1. rhombohedral Al2GaLaPd4 (R-3m, No. 166): r²SCAN formation energy relative to the convex hull 98 meV/atom, cohesive energy 4.61 eV per atom, density of states at the Fermi level 0.45 per eV per atom, unrenormalized Sommerfeld coefficient γ_0 8.48 mJ/(mol K²), density 8.03 g/cc